Simulation summary

[SevenNet-l3i5 (machine-learned potential)] MgYAl₄ [Immm]: cell volume V (Z = 2) = 237.8 Å³
[HSEsol] CsAg₃S₂ [P6₃/mmc]: cell volume V (12 atoms) = 399.2 Å³
[r2SCAN] TiWSi [I4mm]: cell volume V (6 atoms) = 89.18 Å³
[r2SCAN+rVV10] Y₇Te₈I₅ [Imm2]: cell volume V (Z = 2) = 1496 Å³
[r2SCAN+U+rVV10] CsTlMn2Cl6 [C2/c]: cell volume V (Z = 4) = 1217 Å³
[r2SCAN] AgAl [P6̄m2]: cell volume V (2 atoms) = 32.80 Å³, volume per atom = 16.40 Å³
[SevenNet-0 (machine-learned potential)] LiK2F6 [P-62m]: cell volume V = 131.3 Å³, number of atoms in the cell = 9
[r2SCAN+rVV10] NaMg₂InSe₄ [I4̄2m]: cell volume V = 446.6 Å³, number of formula units Z = 2
[PBEsol] WMoRu3Ag3 [Amm2]: cell volume V (Z = 2) = 239.9 Å³
[PET-OMat-S (machine-learned potential)] Zr₈CuNiGa₂ [P422]: cell volume V (Z = 1) = 234.6 Å³
[r2SCAN] Ti₄V₉ [R3̄m]: cell volume V (hexagonal axes) = 569.8 Å³, number of atoms in the cell = 39
[LDA] Pt₂Ge [P6₃/mmc] (remark: doubtful: it relaxed to a cell whose proportions differ from the given one's by over 8%): cell volume V = 89.69 Å³, number of atoms in the cell = 6, volume per atom = 14.95 Å³